Computed values

compound  space group  case  theory  remark  magnetic moment [Bohr magnetons per atom]  measured
Na2PaU2Se6  C2/m  -  r²SCAN+rVV10  -  0.6  -
tetragonal EuPd2Si2  I4/mmm  -  HSE06  in its own antiferromagnetic order  0.0  -
RaGdCuO2(BO3)  P4bm  -  r²SCAN+U  -  0.0  -
La2Co2Ge  C2/c  -  r2SCAN  -  0.0  -
orthorhombic BaTb2PdO5  Pnma  -  PBEsol  4f moments left out  0.0  -
rhombohedral VPbO2  R-3m  -  BLYP  -  0.4  -
Ca2ScTaO6  P21/c  -  r²SCAN+U+rVV10  -  0.0  -
orthorhombic KSrP  Pnma  -  r2SCAN  -  0.0  -
triclinic BaFe2(PO4)2  P1  -  r²SCAN+U  -  0.0  -
rhombohedral K3Pu3GeS8  R-3m  -  r²SCAN+rVV10  -  0.9  -
tetragonal AlMo2O6  P4_2/mnm  -  HSE06  -  0.0  -
cubic KEuHgBi  F-43m  -  r²SCAN+rVV10  -  1.8  -
CoPtCu4  P-3m1  (10-10) surface, 4.5 Å film  HSE12s  -  0.3  -
tetragonal La5GaAl2  I4/mcm  -  r2SCAN  -  0.0  -
rhombohedral CuBS  R3m  -  r²SCAN+D4  -  0.0  -
tetragonal Sr7YCu8O16  I4/mmm  -  r²SCAN+U  -  0.0  -
tetragonal Sc4CoNi2  I4/mmm  -  r2SCAN  -  0.2  -
triclinic InGa7Si8O28  P1  -  r2SCAN  -  0.0  -
Co4GaAl3  Pmmm  -  r2SCAN  -  0.0  -
monoclinic ReOCl4  P2_1/c  -  r²SCAN+rVV10  -  0.0  -
Ca8AuSn2  C2/m  -  r2SCAN  -  0.1  -
tetragonal LiAlSnS4  I-4  -  r²SCAN+rVV10  -  0.0  -
orthorhombic CoFeCrO4  Imma  -  r²SCAN+U  -  0.1  CoFeCrO4 (spinel, Fd-3m): saturation moment per atom = 0.143 μB
rhombohedral NaTbSe2  R-3m  -  r2SCAN  -  1.5  -
tetragonal MoCo3Al2  P4/mmm  -  r2SCAN  -  0.0  -
rhombohedral Zr2IrCo  R-3m  [110]–[001] shear strain: +2.25%  BEEF-vdW  -  0.0  -
monoclinic La8Co3Pt2  C2/m  -  r2SCAN  -  0.0  -
BaCa2N2  P-3m1  -  r2SCAN  -  0.0  -
tetragonal Sr3PbF8  I4/mmm  -  r²SCAN+rVV10  -  0.0  -
FePd5Cu6  Immm  (001) surface, 5.7 Å film  PBEsol  -  0.3  -
tetragonal CrTiO4  I4_1md  -  r²SCAN+U  -  0.3  -
cubic FeCo2Ga  Fm-3m  -  SCAN  -  1.3  saturation moment per atom = 1.3 μB (low temperature compared to Tc, SQUID magnetometry)